Calculated properties

With PBE force theorem, we obtain for L12 Fe3Al in Pm-3m (transition: Curie) a Curie-Weiss temperature by the force theorem of 1755 K, a magnon bandwidth by the force theorem of 533 meV and a spin-wave stiffness by the force theorem of 513 meV Å².
Calculations on Li2NiMnO4 in P2 (transition: Curie) with PBE force theorem yield a Curie-Weiss temperature by the force theorem of -83 K.